DFT results

When LaTlRb2Cl6 [No. 14] is calculated with r2SCAN+rVV10, the electric field gradient (EFG) Vzz at lanthanum nuclei is -1.74 ×10²¹ V/m², the ηQ(La) is 0.75, the absolute value of eQV_zz/h at the lanthanum nucleus is 8.67 MHz and the highest La NQR frequency is 1.75 MHz.
When AlGa10ZnHf4 [No. 99] is calculated with r²SCAN, the electric field gradient (EFG) Vzz at zinc nuclei is 5.11 ×10²¹ V/m², the ηQ(Zn) is 0.00, the absolute value of eQV_zz/h at the zinc nucleus is 15.1 MHz, the highest Zn NQR frequency is 4.52 MHz, the electric field gradient (EFG) Vzz at aluminum nuclei is 3.52 ×10²¹ V/m² and the ηQ(Al) is 0.00.
We ran r²SCAN on Zr2W4Zn3C3 [C2/c] and found that its electric field gradient (EFG) Vzz at zirconium nuclei is 4.66 ×10²¹ V/m², its ηQ(Zr) is 0.59, its absolute value of eQV_zz/h at the zirconium nucleus is 19.8 MHz and its highest Zr NQR frequency is 5.61 MHz.
We ran r2SCAN+rVV10 on BiSnLa4N [No. 63] and found that its electric field gradient (EFG) Vzz at tin nuclei is -4.18 ×10²¹ V/m², its ηQ(Sn) is 0.67, its electric field gradient (EFG) Vzz at bismuth nuclei is 9.22 ×10²¹ V/m², its ηQ(Bi) is 0.32, its absolute value of eQV_zz/h at the bismuth nucleus is 94.1 MHz and its highest Bi NQR frequency is 15.5 MHz.
We ran r2SCAN+rVV10 on CdSrK2I6 [No. 146] and found that its electric field gradient (EFG) Vzz at strontium nuclei is 0.69 ×10²¹ V/m², its ηQ(Sr) is 0.00, its absolute value of eQV_zz/h at the strontium nucleus is 5.10 MHz, its highest Sr NQR frequency is 0.850 MHz, its electric field gradient (EFG) Vzz at cadmium nuclei is 0.34 ×10²¹ V/m² and its ηQ(Cd) is 0.00.
We ran r²SCAN on In4Pd2Tm5 [No. 55] and found that its electric field gradient (EFG) Vzz at palladium nuclei is 10.8 ×10²¹ V/m², its ηQ(Pd) is 0.42, its absolute value of eQV_zz/h at the palladium nucleus is 173 MHz and its highest Pd NQR frequency is 50.1 MHz.
We ran r²SCAN on CuPtIrZr [No. 47] and found that its electric field gradient (EFG) Vzz at zirconium nuclei is -3.40 ×10²¹ V/m², its ηQ(Zr) is 0.31, its absolute value of eQV_zz/h at the zirconium nucleus is 14.5 MHz, its highest Zr NQR frequency is 4.26 MHz, its electric field gradient (EFG) Vzz at copper nuclei is -2.42 ×10²¹ V/m² and its ηQ(Cu) is 0.31.
We ran r2SCAN+rVV10 on Ag2InSe2S [Cc] and found that its electric field gradient (EFG) Vzz at indium nuclei is 3.54 ×10²¹ V/m², its ηQ(In) is 0.98, its absolute value of eQV_zz/h at the indium nucleus is 66.0 MHz, its highest In NQR frequency is 10.1 MHz, its electric field gradient (EFG) Vzz at sulfur nuclei is 4.06 ×10²¹ V/m² and its ηQ(S) is 0.29.